Calculated properties

1. BaMgCdSb2 (space group Pnma), temperature: 600, bands: hse06, carriers: electrons, doping: 19: perturbation theory (r2SCAN) high-frequency dielectric constant used as input to AMSET 11.6
2. HgZnTe₂ (space group I4̄2d), temperature: 900, bands: hse06, carriers: holes, doping: 19: perturbation theory (r2SCAN) high-frequency dielectric constant used as input to AMSET 10.5